First-principles data

r²SCANh predicts that MoTiCdO6 in P3 has a unit cell volume (9 atoms) of 108.4 Å³.

r2SCAN gives NbMg4CaO6 in C2/m a volume of the conventional unit cell of 251.6 Å³, a number of formula units Z of 2 and a volume per atom of 10.48 Å³.

r2SCAN predicts that BiMgRbCl6 in P312 has a volume of the conventional unit cell of 289.4 Å³ and a number of atoms in the cell of 9.

LDA gives CrWV2Ta2 in P4mm a unit cell volume (Z = 1) of 85.72 Å³.

PBE predicts that TiSrO3 in Amm2 has a volume of the unit cell of 123.4 Å³ and a number of formula units Z of 2.

vdW-DF3-opt2 gives orthorhombic PdS2 a unit cell volume of 227.3 Å³ and a number of atoms in the cell of 12.

HSE06 gives Co2FeZn in P4/mmm (remark: doubtful: it relaxed to a cell whose proportions differ from the given one's by over 8%) a volume of the unit cell of 49.76 Å³ and a number of formula units Z of 1.

rVV10 gives PtTi2S4Se2 in C2/m a unit cell volume of 374.6 Å³, a number of atoms in the cell of 18 and a volume per atom of 20.81 Å³.

r²SCAN+U+rVV10 gives ZrMnPbO5 in R-3 a volume of the conventional unit cell (hexagonal axes) of 1173 Å³ and a number of atoms in the cell of 96.

MACE-MPA-0 (machine-learned potential) gives Sc4MgP4O in P-43m a unit cell volume of 191.4 Å³ and a number of atoms in the cell of 10.

PBEsol gives Cd2Li2PAs in R3m a volume of the conventional unit cell (hexagonal axes) of 347.5 Å³ and a number of formula units Z of 3.

r2SCAN predicts that PtPd4Ta2 in C2/m has a unit cell volume (Z = 2) of 216.9 Å³.

r2SCAN gives SnTiBa2O6 in Fm-3m a cell volume (Z = 4) of 536.0 Å³ and a volume per atom of 13.40 Å³.

r2SCAN gives InPtNiMg in P4/mmm a unit cell volume (16 atoms) of 247.5 Å³.

r²SCAN+rVV10 gives ZnCN2 in R-3m a unit-cell volume (hexagonal axes, 12 atoms) of 126.1 Å³.

r2SCAN gives Cs2Ba4Sc20Hf2Ge6N17 in I4/mmm a volume of the unit cell of 1812 Å³ and a number of atoms in the cell of 102.

PBE gives LuAlN2 in P4/mmm a cell volume of 45.23 Å³, a number of formula units Z of 1 and a volume per atom of 11.31 Å³.

GFN1-xTB (tight binding) predicts that Ga4As3P in P-43m has a volume of the conventional unit cell of 188.9 Å³, a number of formula units Z of 1 and a volume per atom of 23.61 Å³.

r²SCAN+rVV10 predicts that Ca3Cs2Br8 in C2/m has a unit cell volume (26 atoms) of 1043 Å³.

r2SCAN gives IrCuO2 in Pmmm a unit cell volume of 45.80 Å³ and a number of atoms in the cell of 4.

r2SCAN predicts that GaCuPtTi in F-43m has a volume of the unit cell (16 atoms) of 228.5 Å³ and a volume per atom of 14.28 Å³.

PET-OMAD-S (machine-learned potential) gives Be2TeSe in P-4m2 a unit cell volume of 77.75 Å³ and a number of formula units Z of 1.

PBEsol predicts that Co3Fe13 in P4/mmm has a volume of the unit cell of 175.5 Å³, a number of atoms in the cell of 16 and a volume per atom of 10.97 Å³.

r2SCAN predicts that Cu3SrBa2O6 in C2/m has a unit-cell volume of 346.9 Å³ and a number of formula units Z of 2.